r2SCAN run on CaMg₂SbN (P4/mmm, #123), at 600 K finished: lattice thermal conductivity = 2.6 W/(m K), isotopically pure lattice thermal conductivity = 2.6 W/(m K), lattice thermal conductivity in 100 nm grains = 2.2 W/(m K), lattice thermal diffusivity = 1.2 mm²/s, isochoric heat capacity = 2.16 MJ/(m³ K), heat capacity weighted anharmonic linewidth percent of frequency = 6.3
r2SCAN run on CuB2S4O16 (P-1), at 300 K finished: isochoric heat capacity = 2.01 MJ/(m³ K)
r2SCAN run on Sr₂Ru₂Ge₂C (C2/m, #12) finished: permittivity at 633 nm (ε1) = 4.3, permittivity at 633 nm (ε2) = 14
r2SCAN shifted to the HSE06 gap run on Na2Hg(SO4)2 (C2/c) finished: refractive index at long wavelengths = 1.65, electronic permittivity = 2.74, refractive index at 589 nm = 1.67, birefringence at long wavelengths = 0.046, birefringence at 589 nm = 0.050, Abbe number = 50
r2SCAN run on UAu2Sn (I4/mmm) finished: reflectance (450 nm) = 49 %, reflectance (550 nm) = 64 %, reflectance (633 nm) = 69 %, reflectance (650 nm) = 69 %
r2SCAN run on Pt8Ga2Ge (C2/m) finished: volume = 15.6 Å³/atom
r2SCAN+rVV10 run on Ga₂RuBr₈ (C2/m, #12) finished: electron density of states mass = 1.2 m_e, effective density of conduction states at 300 K = 3.4e+19 per cm³, distance to the next conduction band = 0.35 eV, hole mass = 6.4 m_e, hole density of states mass = 5.4 m_e, effective density of valence states at 300 K = 3.2e+20 per cm³
r2SCAN run on Cu₃Rh (Immm, #71) finished: lattice constant a = 3.691 Å, lattice constant b = 3.687 Å, lattice constant c = 7.144 Å, density = 10.03 g/cm³, mean distance to the nearest neighbour = 2.566 Å, mean distance from Rh to its 12 nearest neighbours = 2.581 Å
r2SCAN+U run on BaNpVO6 (P312) finished: energy above hull = 144 meV/atom, density = 6.06 g/cm³
r2SCAN run on NaPdH₂ (P4/mmm, #123) finished: reflectance (450 nm) = 37 %, reflectance (550 nm) = 61 %, reflectance (633 nm) = 50 %, reflectance (650 nm) = 50 %
HSE06 run on V₂Rh (Fd3̄m, #227) finished: bulk modulus = 235 GPa
r2SCAN+U+rVV10 run on Tl3NiCl6 (P21/c) finished: states at the Fermi level = 0.13 per eV per atom
r2SCAN run on Ti₄GaSnN₂ (P6̄m2, #187) finished: mean Bader charge (Ti) = 1.44 e, mean Bader charge (Ga) = -1.01 e, mean Bader charge (Sn) = -0.92 e, mean Bader charge (N) = -1.92 e
PBEsol run on Sr5Au2Ag (Fmmm), In substituting for Au (site 2 of 2), 1 in 8 finished: density of states within about 0.4 eV of the Fermi level = 0.721 states/eV per atom
r2SCAN run on MnFe8 (I4/mmm) finished: field gradient Vzz (Mn) = -1.04 ×10²¹ V/m², field gradient's asymmetry (Mn) = 0.00, quadrupole coupling size (Mn) = 8.27 MHz, highest NQR line (Mn) = 2.48 MHz
r2SCAN run on TlCu₂O₂(SeO₄)₂ (C2/m, #12) finished: net moment = 0.07 μB/atom
HSE06 run on Cu₂Fe₃P₆TeO₂₄ (P1, #1) finished: sizes of the largest moments within atomic spheres (Fe) = 4.08 μB, sizes of the largest moments within atomic spheres (Cu) = 0.45 μB
r2SCAN run on Cu₂GeS₃ (Imm2, #44) finished: volume = 18.3 Å³/atom
HSE06 run on Al₂SbAs (P4̄m2, #115), vacant Al site (remark: further charges may be stable) finished: zero phonon line (electron capture at charge 0) = 0.94 eV, relaxation energy (electron capture at charge 0) = 0.41 eV, mean phonon energy (electron capture at charge 0) = 24 meV, lower bound on the Huang Rhys factor (electron capture at charge 0) = 17.3, classical barrier to nonradiative capture (electron capture at charge 0) = 0.17 eV, emission peak if radiative (electron capture at charge 0) = 0.53 eV
r2SCAN+U shifted to the HSE06 gap run on Na₂CoTiF₈ (Cmmm, #65) finished: onset of direct absorption at 1 per μm = 4.06 eV, calculated onset above band gap = 0.73 eV, onset of direct absorption at 10 per μm = 4.14 eV, direct absorption at 589 nm = 0.00 per μm, efficiency of an ideal solar cell 0.5 μm thick by direct absorption = 0.2 %
HSE06 run on c-BN, S-C pair (S_N–C_B) (remark: C_B–S_N(0) can rearrange into a lower defect; C_B–S_N can rearrange into a lower defect) finished: binding energy (positive if they attract) (between neutral defects) = 2.31 eV
HSE06 run on BaSb₂Xe₅F₂₂ (Fmmm, #69), (010) facet, terminated by 2 F, with 2 F beneath, from the bulk band edges finished: surface electron affinity = 4.71 eV
r2SCAN run on YGa₃N₄ (Pmm2, #25) finished: lowest optical phonon at the zone centre (negative if imaginary) = 113.3 cm⁻¹, mean electronic relative permittivity = 6.121, long-wavelength refractive index (mean over directions) = 2.474
PET-OMAD-S (machine-learned potential) run on Ba₂CaS₃ (Immm, #71) finished: lowest optical phonon at the zone centre (negative if imaginary) = 64.90 cm⁻¹
r2SCAN run on MnFe₃Te₄ (Cm, #8) finished: rms displacement along one axis at 0 K (Mn) = 0.048 Å, rms displacement along one axis at 0 K (Fe) = 0.051 Å, rms displacement along one axis at 0 K (Te) = 0.042 Å
PET-OMat-S (machine-learned potential) run on ThCr2Si2-type TbFe2Ge2 (I4/mmm), (100) surface, 7.9 Å film finished: surface energy = 1.55 J/m2
LDA+U run on Mg₂ZnCdSe₄ (Cm, #8), +3% biaxial strain in the (010) plane finished: calculated smallest direct gap = 1.112 eV
r2SCAN run on YMgRh₂IrZn (Cmc2₁, #36) finished: shear modulus = 37 GPa, Young's modulus = 102 GPa
r2SCAN+rVV10 run on P63/mmc WSe2(0001) on P-3m1 MgAl2C2(0001) finished: work of separation = 0.623 J/m², shortest distance across = 2.73 Å, interface dipole = 0.124 eV
r2SCAN+rVV10 run on KTlS₃ (Cmc2₁, #36) finished: bulk modulus = 24 GPa
r2SCAN+U run on BaV13O18 (P-1) finished: nearest neighbours (V–O) = 1.95 Å, nearest neighbours (Ba–O) = 2.91 Å
r2SCAN+rVV10 run on C8H6CuN3 (P21/c) finished: exfoliation energy = 21.2 meV/Å², exfoliation energy = 32 meV/atom, layer ionisation energy = 4.14 eV, layer electron affinity = 2.61 eV